ordered Hf0.75Zr0.25S2 (No. 166) was studied in r²SCAN+rVV10 and r²SCAN, where its electron Frohlich coupling equals 1.37, its electron polaron binding equals 50 meV, its electron polaron mass equals 0.69 m_e, its hole Frohlich coupling equals 1.77, its hole polaron binding equals 67 meV and its hole polaron mass equals 1.2 m_e.
Within r2SCAN meta-GGA, Ca2CrMn2P2O2 (I4/mmm) is found to have a volume of 14.9 Å³ per atom.
Within r2SCAN meta-GGA, HoWB4 (Pbam) is found to have a field gradient Vzz (W) of -9.78 ×10²¹ V/m² and a field gradient's asymmetry (W) of 0.03.
Within HSE06 hybrid DFT, Bi_Si in amorphous Si36.36N18.18O45.45 (⟨…⟩ over sites) (remark: this method missed its lab check in oxides; a learned potential made the glass; HSE06 spreads holes too much in silica) is found to have a vertical level above valence band (charge +1 to 0) of 3.58 eV, a vertical level below conduction band (charge +1 to 0) of 1.90 eV, a vertical level above valence band (charge 0 to -1) of 2.91 eV, a vertical level below conduction band (charge 0 to -1) of 2.68 eV, a vertical level above valence band (charge -2 to -1) of 3.52 eV and a vertical level below conduction band (charge -2 to -1) of 1.88 eV.
PbCl2-type BaBrCl (Pnma) was studied in r²SCAN+rVV10 shifted to the HSE06 gap, where its refractive index at long wavelengths equals 1.80, its electronic permittivity equals 3.25, its refractive index at 589 nm equals 1.83, its birefringence at long wavelengths equals 0.014, its birefringence at 589 nm equals 0.015 and its Abbe number equals 39.
Within r²SCAN+rVV10, a SnO2(100) (P4_2/mnm)/Ba2ZrO4(001) (I4/mmm) junction, coincidence cell 2 is found to have a work of separation of 0.467 J/m², a shortest distance across of 2.77 Å and an interface dipole of 1.74 eV.
a Hf2S(10-10) (P6_3/mmc) contact on SrGa2Te4(010) (Cccm) was studied in r²SCAN+rVV10 with HSE06 band edges (remark: this method failed a lab check: a barrier's change between two metals on one substrate), where its electron barrier equals -0.04 eV and its hole barrier equals 0.88 eV.
Within optB88-vdW, IrCu (No. 166) is found to have a lowest optical phonon at the zone centre (negative if imaginary) of 109.3 cm⁻¹.
BaMnBi2O8 (No. 12) was studied in HSE06 hybrid DFT, where its volume equals 15.8 Å³ per atom.
Within B3LYP+SOC, ZnTl2SiP4 (No. 121) is found to have a calculated smallest direct gap of 1.158 eV, a shear modulus (Hill average) of 39.20 GPa, a Young's modulus (Hill average) of 97.29 GPa, an elastic constant C11 of 99.67 GPa, an elastic constant C12 of 42.14 GPa and an elastic constant C13 of 45.48 GPa.
a Ca3PN(110) (Pm-3m)/CaCN2(01-12) (R-3m) junction was studied in r²SCAN+rVV10, where its work of separation equals 0.732 J/m², its shortest distance across equals 2.46 Å and its interface dipole equals -0.191 eV.
FePO4 (Cmcm) was studied in r²SCAN+U, where its field gradient Vzz (Fe) equals -9.95 ×10²¹ V/m², its field gradient's asymmetry (Fe) equals 0.15, its field gradient Vzz (P) equals -1.21 ×10²¹ V/m² and its field gradient's asymmetry (P) equals 0.82.